Calculated properties

We ran PET-OMat-S (machine-learned potential) on SnZnV4C2 [P-6m2, No. 187] and found that its conventional cell volume is 102.5 Å³ and its number of atoms in the cell is 8.
When HgCs2F5 [P4/mmm, No. 123] is calculated with DFT (r2SCAN), the conventional cell volume (Z = 1) is 186.6 Å³.
When Ir4SrBaGe4 [Cmmm, No. 65] is calculated with MACE-MPA-0 (machine-learned potential), the conventional cell volume is 411.9 Å³, the number of formula units Z is 2 and the volume per atom is 20.60 Å³.
When RuCa6O8 [Fm-3m, No. 225] is calculated with DFT (r2SCAN), the conventional cell volume is 838.8 Å³ and the number of atoms in the cell is 60.
We ran DFT (r2SCAN) on Ba2TlSbO6 [R-3, No. 148] and found that its conventional cell volume (hexagonal axes) is 448.2 Å³ and its number of formula units Z is 3.
We ran r²SCAN0 on PtSe2 [P-3m1, No. 164] (remark: it relaxed far from the starting structure) and found that its conventional cell volume (3 atoms) is 70.65 Å³.
We ran SG4 on SnY2Ge [Pm, No. 6] and found that its conventional cell volume is 97.32 Å³ and its number of formula units Z is 1.
We ran DFT (r2SCAN) on Pd2Pt2La4AsP3 [Imm2, No. 44] and found that its conventional cell volume is 516.2 Å³ and its number of formula units Z is 2.